First-principles data

1. KFe3(CO3)4 (space group C2): HSE06 hybrid DFT theoretical band-gap energy 1.03 eV
2. La₃CoO₆ (space group Cmc2₁), (110) surface plane, top layer O, then La, O and Co: r2SCAN+U E_SS − E_V (filled surface states) 0.14 eV, tensile surface stress τ averaged over in-plane directions -0.1 N/m
3. cubic RbBr (100) with a tetragonal Ni₃P (110) overlayer: r2SCAN+rVV10 shortest distance across the interface 2.55 Å, dipole potential step across the interface 1.73 eV
4. Cu₂AuSbS₄ (space group I4̄2m), hole transport: r2SCAN+SOC (remark: The undoped crystal's own electrons and holes change the coefficient by 10 μV/K or more up to 10²⁰ per cm³ at 300 K, up to 10²⁰ at 600 K and up to 10²¹ at 900 K, and the second set's often at heavier doping and lower temperature too. Those values hang on the overlap, and on giving electrons and holes the same relaxation time. r2SCAN can close a real gap. HSE06 gives these bands a gap of 0.34 eV) maximum S²σ/τ at 300 K 13 ×10¹⁰ W/(m K² s), maximum S²σ/τ at 600 K 40 ×10¹⁰ W/(m K² s), maximum S²σ/τ at 900 K 56 ×10¹⁰ W/(m K² s)
5. Ag₂BiMnS₄ (space group Pmn2₁): r2SCAN meta-GGA bulk modulus K 46 GPa
6. La₃PAs₂ (space group Immm), (001) surface plane, film thickness 12.9 Å: DFT-LDA average DOS within approximately ±0.2 eV of the Fermi level 0.239 states/eV per atom
7. Cr3TeO8 (space group P63mc): r2SCAN+SOC magnetic anisotropy energy density -0.26 MJ/m³, spin magnetisation 0.69 T
8. Ag₇Mg₃Co₇Pt₃Au₆O₂₆ (space group R3), temperature: 300, grain: 50: r2SCAN+U lattice thermal conductivity along the most conductive direction at 300 K (BTE, r2SCAN+U) 14.88 W m-1 K-1, average κ_L at 300 K without isotope scattering (r2SCAN+U, phonon BTE) 12.01 W m-1 K-1, four-phonon contribution to the total scattering rate of heat-carrying phonons at 300 K (BTE, r2SCAN+U) 14.0 %, phonon mean free path at 50% cumulative lattice thermal conductivity at 300 K (BTE, r2SCAN+U) 123.3 nm, κ_L along a at 300 K (BTE, r2SCAN+U) 10.39 W m-1 K-1, lattice thermal conductivity along the b axis at 300 K (BTE, r2SCAN+U) 10.39 W m-1 K-1
9. RbGdCl₄ (space group P1̄): r2SCAN+rVV10 energy offset ΔE to the next same-spin valence band 0.00 eV
10. Ni₃GeTe₂, two-dimensional crystal, two monolayers stacked with a 180° twist, tellurium above tellurium: r2SCAN+D3(BJ) average DOS within approximately ±0.2 eV of the Fermi level 0.526 states/eV per atom, interlayer binding energy of the bilayer 0.385 J/m²
11. Ni2O(SO4) (space group I41/amd): r2SCAN+U E_above_hull 73 meV atom⁻¹, mass density 4.36 g/cm^3
12. TaW₅ (space group Cmmm), uniaxial strain ∥ [001]: -3.6%: r2SCAN+D3(BJ) average volume per atom 15.8 Å3/atom
13. ScI3 (space group R-3), Al on Sc's site: r2SCAN+rVV10 with HSE06 band edges zero-phonon line (ZPL) for hole capture at q = -1 2.67 eV, relaxation energy for hole capture in charge state -1 0.19 eV, mean phonon energy of the q → q + 1 hole-capture transition with q = -1 19 meV, lower bound on the Huang–Rhys factor S for hole capture in charge state -1 10.3, classical barrier for nonradiative hole capture in charge state -1 7.88 eV, peak photon energy emitted if hole capture by the -1 charge state is radiative 2.48 eV
14. CaCuP2O7 (space group P21/c): r2SCAN meta-GGA percentage change in lattice constant a for a volume change of 1% 0.32, percent change in lattice parameter b per 1% change in volume 0.24, percent c-axis strain at 1% volumetric strain 0.32
15. MnRhSi (space group P-62m): r2SCAN meta-GGA real part of the dielectric constant at a wavelength of 633 nm 4.5, imaginary part of the relative permittivity at 633 nm 17
16. BaAuSn₂Ge (space group I4mm): r2SCAN meta-GGA real part of the dielectric constant at a wavelength of 633 nm 2.0, imaginary part of the relative permittivity at 633 nm 25